## monoclinic Cs2In2As2O in C2/m, No. 12
SevenNet-l3i5+D3(BJ) (machine-learned potential) results
unit-cell volume: 416.3 Å³
number of atoms in the cell: 14
volume per atom: 29.73 Å³

## hexagonal Ba5Zn3Cd3 in P-6m2, No. 187
PBEsol results
unit-cell volume: 349.9 Å³
number of atoms in the cell: 11

## orthorhombic RhPS in Pmn21, No. 31
revTPSS results
unit-cell volume: 92.62 Å³
number of atoms in the cell: 6

## orthorhombic BaSr5Si2O10 in Fmm2, No. 42
PBEsol results
unit-cell volume (72 atoms): 1042 Å³

## orthorhombic Sn2Pb3Si3 in Cmm2, No. 35
PBEsol results
unit-cell volume (Z = 2): 489.2 Å³
volume per atom: 30.58 Å³

## orthorhombic Cs2AuBi in Cmcm, No. 63
PBEsol results
unit-cell volume: 676.4 Å³
number of atoms in the cell: 16

## tetragonal La2Rh4NiPdB2 in I4/mmm, No. 139
HSE06 results
unit-cell volume: 302.5 Å³
number of atoms in the cell: 20

## cubic Ti3Ta3N in Fd-3m, No. 227
r2SCAN results
unit-cell volume (112 atoms): 1753 Å³
volume per atom: 15.65 Å³

## orthorhombic LaCrN2 in Fdd2, No. 43
r2SCAN results
unit-cell volume: 453.4 Å³
number of formula units Z: 8

## monoclinic AlTiO3 in Cc, No. 9
r2SCAN+U results
unit-cell volume: 192.4 Å³
number of atoms in the cell: 20

## orthorhombic Ti2Co7 in Fmmm, No. 69
SevenNet-l3i5 (machine-learned potential) results
unit-cell volume (Z = 4): 431.9 Å³

## monoclinic Zn4Se3S in Cm, No. 8
Stillinger-Weber (force field) results
unit-cell volume: 353.1 Å³
number of formula units Z: 2

## orthorhombic CsYCdSe3 in Cmcm, No. 63
PBE0 results
unit-cell volume: 776.2 Å³
number of formula units Z: 4

## monoclinic Ga3PAsSb in Cm, No. 8
MACE-MPA-0 (machine-learned potential) results
unit-cell volume (12 atoms): 293.1 Å³
volume per atom: 24.43 Å³

## CaAl2Si2-type BaCd2As2
PBE results
unit-cell volume (5 atoms): 142.0 Å³
volume per atom: 28.41 Å³

## rhombohedral SrGeF6 in R-3m, No. 166
HSE06 results
unit-cell volume (hexagonal axes, 24 atoms): 304.9 Å³

## triclinic KMnSe2O8 in P-1, No. 2
PBE+U results
unit-cell volume (Z = 1): 191.8 Å³
volume per atom: 15.98 Å³

## rhombohedral MgMnPCl in R3m, No. 160
PBE+D3(BJ) results
remark: not the ground state
unit-cell volume (hexagonal axes, 12 atoms): 225.6 Å³
volume per atom: 18.80 Å³

## RbCoCl3 in Pm-3m
r2SCAN+U results
unit-cell volume: 119.8 Å³
number of atoms in the cell: 5
volume per atom: 23.95 Å³

## monoclinic Mo2WGeSi5 in Cm, No. 8
PBE results
unit-cell volume (Z = 2): 252.5 Å³
volume per atom: 14.03 Å³

## monoclinic CsCr2Cl6 in Cm, No. 8
r2SCAN+U results
unit-cell volume: 561.6 Å³
number of atoms in the cell: 18

## La2CeSn3Bi6 in C2/m
PET-OMat-S (machine-learned potential) results
unit-cell volume: 719.0 Å³
number of atoms in the cell: 24

## monoclinic CdMnS2 in Cm, No. 8
PBEsol results
unit-cell volume (Z = 4): 365.0 Å³

## monoclinic Tl4SSe in C2/m, No. 12
PET-OMat-S (machine-learned potential) results
unit-cell volume: 416.6 Å³
number of atoms in the cell: 12